Formula, Space group, Functional, Result
monoclinic FeMnZr, "Pm, no. 6", r²SCAN, ΔE_hull 54 meV atom⁻¹; cohesion energy 4.66 eV atom⁻¹; electronic DOS g(E_F) 0.62 per eV per atom; bare Sommerfeld coefficient 4.38 mJ/(mol K²); density 7.20 g/cm^3
Cr2Ni6Rh, Fmmm, r²SCAN, ΔE_hull 57 meV atom⁻¹; cohesion energy 4.46 eV atom⁻¹; electronic DOS g(E_F) 1.04 per eV per atom; bare Sommerfeld coefficient 22.05 mJ/(mol K²); density 9.04 g/cm^3
Au8In2Sb, C2/m, r²SCAN, ΔE_hull 78 meV atom⁻¹; cohesion energy 3.19 eV atom⁻¹; electronic DOS g(E_F) 0.28 per eV per atom; bare Sommerfeld coefficient 7.3 mJ/(mol K²); density 14.38 g/cm^3; spin-orbit-corrected formation energy per atom -0.028 eV atom⁻¹
trigonal Sn2Hf4CN, "P-3m1, no. 164", r²SCAN, ΔE_hull 34 meV atom⁻¹; cohesion energy 6.51 eV atom⁻¹; electronic DOS g(E_F) 0.32 per eV per atom; bare Sommerfeld coefficient 5.92 mJ/(mol K²); density 11.97 g/cm^3; spin-orbit-corrected formation energy per atom -0.961 eV atom⁻¹
La3Ni2Ga2, Pbcm, r²SCAN, ΔE_hull 9 meV atom⁻¹; cohesion energy 4.36 eV atom⁻¹; electronic DOS g(E_F) 0.66 per eV per atom; bare Sommerfeld coefficient 10.85 mJ/(mol K²); density 7.14 g/cm^3
orthorhombic Pd4Ba3As4, "Pmmm, no. 47", r²SCAN, ΔE_hull 0.0 meV atom⁻¹; cohesion energy 4.07 eV atom⁻¹; electronic DOS g(E_F) 0.32 per eV per atom; bare Sommerfeld coefficient 8.1 mJ/(mol K²); density 7.28 g/cm^3
Hf3Ir2PdAl3, P-62m, r²SCAN, ΔE_hull 0.0 meV atom⁻¹; cohesion energy 6.30 eV atom⁻¹; electronic DOS g(E_F) 0.49 per eV per atom; bare Sommerfeld coefficient 10.35 mJ/(mol K²); density 11.99 g/cm^3; spin-orbit-corrected formation energy per atom -0.953 eV atom⁻¹
trigonal CuNi2, "P-3m1, no. 164", r²SCAN, ΔE_hull 37 meV atom⁻¹; cohesion energy 4.36 eV atom⁻¹; electronic DOS g(E_F) 1.13 per eV per atom; bare Sommerfeld coefficient 8.01 mJ/(mol K²); density 9.29 g/cm^3
rhombohedral Pd2Te3, "R-3, no. 148", r²SCAN, ΔE_hull 21 meV atom⁻¹; cohesion energy 3.33 eV atom⁻¹; electronic DOS g(E_F) 0.53 per eV per atom; bare Sommerfeld coefficient 6.25 mJ/(mol K²); density 8.06 g/cm^3; spin-orbit-corrected formation energy per atom -0.326 eV atom⁻¹
rhombohedral Au3Ba8, "R-3, no. 148", r²SCAN, ΔE_hull 41 meV atom⁻¹; cohesion energy 2.84 eV atom⁻¹; electronic DOS g(E_F) 1.04 per eV per atom; bare Sommerfeld coefficient 27.1 mJ/(mol K²); density 5.20 g/cm^3; spin-orbit-corrected formation energy per atom -0.431 eV atom⁻¹
triclinic Cu5Pt4Ge, "P-1, no. 2", r²SCAN, ΔE_hull 6 meV atom⁻¹; cohesion energy 4.85 eV atom⁻¹; electronic DOS g(E_F) 0.28 per eV per atom; bare Sommerfeld coefficient 6.7 mJ/(mol K²); density 14.56 g/cm^3; spin-orbit-corrected formation energy per atom -0.219 eV atom⁻¹
hexagonal Pd6CaSb4, "P-6m2, no. 187", r²SCAN, ΔE_hull 36 meV atom⁻¹; cohesion energy 3.92 eV atom⁻¹; electronic DOS g(E_F) 0.38 per eV per atom; bare Sommerfeld coefficient 9.9 mJ/(mol K²); density 8.99 g/cm^3; spin-orbit-corrected formation energy per atom -0.563 eV atom⁻¹
SrPtGa3, I4mm, r²SCAN, ΔE_hull 22 meV atom⁻¹; cohesion energy 3.94 eV atom⁻¹; electronic DOS g(E_F) 0.39 per eV per atom; bare Sommerfeld coefficient 4.65 mJ/(mol K²); density 7.99 g/cm^3; spin-orbit-corrected formation energy per atom -0.728 eV atom⁻¹
hexagonal GaLa6Sb2, "P-62m, no. 189", r²SCAN+rVV10, ΔE_hull 1 meV atom⁻¹; cohesion energy 4.67 eV atom⁻¹; electronic DOS g(E_F) 0.52 per eV per atom; bare Sommerfeld coefficient 11.07 mJ/(mol K²); density 6.44 g/cm^3; spin-orbit-corrected formation energy per atom -0.896 eV atom⁻¹
ScCu4Si2, P42/mnm, r²SCAN, ΔE_hull 13 meV atom⁻¹; cohesion energy 4.50 eV atom⁻¹; electronic DOS g(E_F) 0.35 per eV per atom; bare Sommerfeld coefficient 5.74 mJ/(mol K²); density 6.23 g/cm^3
rhombohedral NiB4, "R-3m, no. 166", r²SCAN, ΔE_hull 65 meV atom⁻¹; cohesion energy 5.92 eV atom⁻¹; electronic DOS g(E_F) 0.16 per eV per atom; bare Sommerfeld coefficient 1.90 mJ/(mol K²); density 4.65 g/cm^3